With PBEsol, we obtain for Ru2IrNi in #187 a lowest optical phonon at the zone centre (negative if imaginary) of 128.9 cm⁻¹, a mean linear thermal expansion coefficient at 300 K of 6.877 10⁻⁶/K, a thermal expansion coefficient across the c axis at 300 K of 6.276 10⁻⁶/K, a thermal expansion coefficient along the c axis at 300 K of 8.078 10⁻⁶/K, a mean Grüneisen parameter at 300 K of 2.153 and a heat capacity at constant pressure at 300 K of 97.44 J/(mol K).
Calculations on zircon-type lutetium orthovanadate (LuVO4) (at 6 GPa) with PBEsol yield a lowest optical phonon at the zone centre (negative if imaginary) of 47.89 cm⁻¹, a mean linear thermal expansion coefficient at 300 K of 1.433 10⁻⁶/K, a mean Grüneisen parameter at 300 K of 0.303, a heat capacity at constant pressure at 300 K of 110.58 J/(mol K) and an entropy at 298.15 K of 120.24 J/(mol K). In experiments on LuVO4 (zircon, I41/amd) at ambient pressure, the linear thermal expansion coefficient is 6.34 10⁻⁶/K (298 to 1273 K, average over axes, high-temperature XRD).
With PET-OMAD-S (machine-learned potential), we obtain for ordered Ga0.5Al0.5N in #160 a lowest optical phonon at the zone centre (negative if imaginary) of 173.9 cm⁻¹, a mean linear thermal expansion coefficient at 300 K of 3.699 10⁻⁶/K, a thermal expansion coefficient across the c axis at 300 K of 3.722 10⁻⁶/K, a thermal expansion coefficient along the c axis at 300 K of 3.653 10⁻⁶/K, a mean Grüneisen parameter at 300 K of 0.825 and a heat capacity at constant pressure at 300 K of 33.40 J/(mol K).
With PBEsol, we obtain for MgZnSSe in #160 a lowest optical phonon at the zone centre (negative if imaginary) of 55.75 cm⁻¹, a mean linear thermal expansion coefficient at 300 K of 6.699 10⁻⁶/K, a mean Grüneisen parameter at 300 K of 0.711, a heat capacity at constant pressure at 300 K of 91.56 J/(mol K) and an entropy at 298.15 K of 125.40 J/(mol K).
Calculations on cadmium chloride (CdCl2) in #58 with PET-OMAD-S (machine-learned potential) yield a lowest optical phonon at the zone centre (negative if imaginary) of 52.59 cm⁻¹, a mean linear thermal expansion coefficient at 300 K of 25.02 10⁻⁶/K, a mean Grüneisen parameter at 300 K of 1.501, a heat capacity at constant pressure at 300 K of 74.04 J/(mol K) and an entropy at 298.15 K of 121.32 J/(mol K). Experiment gives CdCl2 (C19, R-3m) a standard entropy of 115.3 J/(mol K) (298 K). Experiment gives CdCl2 (R-3m) a heat capacity of 17.85 cal/(mol K) (298 K).
Calculations on dinickel silicide (Ni2Si) in #139 with PBEsol yield a lowest optical phonon at the zone centre (negative if imaginary) of 217.8 cm⁻¹, a mean linear thermal expansion coefficient at 300 K of 8.347 10⁻⁶/K, a mean Grüneisen parameter at 300 K of 1.532, a heat capacity at constant pressure at 300 K of 66.87 J/(mol K) and an entropy at 298.15 K of 74.34 J/(mol K). Measurements on Ni2Si (Pnma) find a linear thermal expansion coefficient of 16.5 10⁻⁶/K (298 K) and a heat capacity of 16.8 cal/(mol K) (293 K).
With PET-OMAD-S (machine-learned potential), we obtain for PtCuAl in #44 a lowest optical phonon at the zone centre (negative if imaginary) of 122.5 cm⁻¹, a mean linear thermal expansion coefficient at 300 K of 13.16 10⁻⁶/K, a mean Grüneisen parameter at 300 K of 2.359, a heat capacity at constant pressure at 300 K of 71.58 J/(mol K) and an entropy at 298.15 K of 99.00 J/(mol K).
With PET-OMAD-S (machine-learned potential), we obtain for KBiS2 in R-3m a lowest optical phonon at the zone centre (negative if imaginary) of 73.49 cm⁻¹, a mean linear thermal expansion coefficient at 300 K of 21.26 10⁻⁶/K, a thermal expansion coefficient across the c axis at 300 K of 22.19 10⁻⁶/K, a thermal expansion coefficient along the c axis at 300 K of 19.39 10⁻⁶/K, a mean Grüneisen parameter at 300 K of 1.697 and a heat capacity at constant pressure at 300 K of 98.56 J/(mol K).